Calculated properties

Compound; Space group; Functional; Result
Ir₂La₃; R3̄, No. 148; r²SCAN; "states at Fermi level with spin-orbit coupling 0.82 per eV per atom; cohesive energy with spin-orbit coupling 5.58 eV/atom"
Bi₅Pt₂Sr₄; P2/m, No. 10; r²SCAN+rVV10; states at Fermi level with spin-orbit coupling 0.40 per eV per atom
Sn₂PdMgSr; I4̄m2, No. 119; r²SCAN; states at Fermi level with spin-orbit coupling 0.39 per eV per atom
Pt3RhSe8; R-3m; r²SCAN+rVV10; states at Fermi level with spin-orbit coupling 0.31 per eV per atom
AgTeSe2; P4/mmm; r²SCAN+rVV10; states at Fermi level with spin-orbit coupling 0.50 per eV per atom
Mg₅Ge₂Bi₂; Cmce, No. 64; r²SCAN; states at Fermi level with spin-orbit coupling 0.22 per eV per atom
PtIrCo₂; R3̄m, No. 166; r²SCAN; "states at Fermi level with spin-orbit coupling 1.02 per eV per atom; cohesive energy with spin-orbit coupling 5.20 eV/atom"
Ga₄IrRh; I4₁/amd, No. 141; r²SCAN; states at Fermi level with spin-orbit coupling 0.45 per eV per atom